Crystal	Space group	Functional	Result
Nb2W3Ir	P4/mmm	DFT (r2SCAN)	cell volume 97.92 Å³; number of atoms in the cell 6
Zn2Ga3In3	C2/m	DFT-PBEsol	cell volume 316.9 Å³; number of formula units Z 2
BaIrAl2	Cmcm	DFT (r2SCAN)	cell volume (Z = 4) 383.8 Å³
α-Ti	-	DFT (LDA)	cell volume (2 atoms) 32.25 Å³